First-principles data

crystal  space group  functional  volume of the unit cell (Z = 4) [Å³]  volume per atom [Å³]
ScRhPtZn  F-43m  PBEsol  239.2  14.95